Nb$_{2}$OsB$_{2}$ [P4/mnc, tetragonal], point defect V$_\text{Nb}$[0], in the niobium-rich limit / DFT (r2SCAN) / formation enthalpy: 3.43 eV
PbZn3Se3Te [P3m1] / DFT (r2SCAN) / hole effective mass (harmonic mean over directions): 0.376 mₑ
V$_{3}$C [Cmcm, orthorhombic] / PET-OMAD-S (machine-learned potential) / minimum optical phonon frequency ω$_{min}$ at the Γ point (imaginary modes negative): 189.2 cm^-1
La$_{3}$In$_{5}$ [Cmcm, orthorhombic] / AM05 (remark: doubtful: it includes the strain energy of another functional's geometry) / ΔE$_{f}$: -0.55 eV atom⁻¹